First-principles data

* delafossite CuAlO2 (R-3m), +1% biaxial strain in the (0001) plane: PBEsol (remark: doubtful) mean biaxial stress (tension positive) 3.575 GPa